DFT results

hexagonal RbMg₃Co₂In₆ (space group P6/mmm) was studied in r2SCAN, where its magnetic moment per atom equals 0.00 μ_B/atom.
rhombohedral GeSiC₂ (space group R3m) ((0001) biaxial strain, ε = +0.8%) was studied in GFN1-xTB (tight binding), where its hole conductivity effective mass (directional harmonic mean) equals 0.463 m0, its E_strain equals 1.949 meV per atom and its half-trace of the in-plane stress tensor (compression negative) equals 3.165 GPa.
Within Boltzmann equation in r2SCAN, trigonal Li₂Zn₂Mo₃N₆ (space group P3m1) (temperature: 300) is found to have an orientation-averaged phonon thermal conductivity at 300 K from r²SCAN Boltzmann transport calculations of 13.24 W/(m·K), a 300 K lattice thermal conductivity (LTC) in the lowest-κ direction from r2SCAN Boltzmann transport calculations of 1.10 W/(m·K), a r2SCAN Boltzmann-transport lattice thermal conductivity anisotropy (highest/lowest direction) at 300 K of 17.48, a r2SCAN Boltzmann-equation mean phonon linewidth relative to frequency at 300 K of 1.1 % and a wave-like tunneling fraction of the lattice thermal conductivity at 300 K from the Boltzmann transport equation with r2SCAN of 2 %.
Within HSE06+D3, monoclinic ThZrSe₆ (space group Pm) is found to have a formation energy of -1.36 eV per atom.
CsYPo2 (space group R-3m) was studied in HSE06, where its computed minimum direct energy gap equals 2.23 eV.
trigonal K₄Te₂(CO₃) (space group P3̄m1) was studied in r2SCAN, where its mean atomic volume equals 26.9 Å3/atom.
Within r2SCAN, tetragonal LiMg₆NiO₈ (space group P4/mmm) is found to have a ρ of 3.89 g/cm3, an E_hull (compound itself excluded from the hull) of 34 meV per atom, a cohesive energy of 5.04 eV per atom and a DOS at the Fermi level of 0.07 per eV per atom.
rhombohedral SrSmO(BO₃) (space group R32) was studied in PBEsol, where its maximum thickness-shear mode (TSM) coupling k² equals 1.6 %, its maximum effective transverse piezoelectric coefficient e31,f equals 0.61 C m⁻² and its highest thin-film figure of merit for energy harvesting (e31,f²/ε) equals 2.3 GPa.
HgAu2O4 (space group I41/a) was studied in r2SCAN, where its magnetic moment per atom equals 0.00 μ_B/atom.
TaWNi3Ir3 (space group Pm) was studied in r2SCAN, where its ρ equals 17.36 g/cm3, its cohesive energy equals 6.77 eV per atom and its DOS at the Fermi level equals 0.65 per eV per atom.
rhombohedral SrZnInP₂ (space group R3̄m) was studied in r2SCAN, where its mean atomic volume equals 23.4 Å3/atom.
Within HSE06, Na2Tl10O5I2 (space group C2/m) is found to have a computed minimum direct energy gap of 1.27 eV.
Within r2SCAN, KNaSi2 (space group C2/c) is found to have a mean atomic volume of 28.8 Å3/atom.
A sheet of HfZrSe4 (space group C2/m) (2 layers) was studied in PBE+D3(BJ), where its energy of cleavage equals 0.46 J/m^2.
Within SevenNet-l3i5 (machine-learned potential), HfTiNbN3 (space group P3m1) is found to have a G_Hill of 99.22 GPa, a Young's modulus (Voigt–Reuss–Hill average) of 261.5 GPa, a C11 of 351.8 GPa, a C12 of 151.0 GPa, a C13 of 204.1 GPa and a C33 of 337.4 GPa.
rhombohedral C (carbon) (space group R3̄m) was studied in r2SCAN, where its computed electronic gap between occupied and empty levels equals 0.016 eV.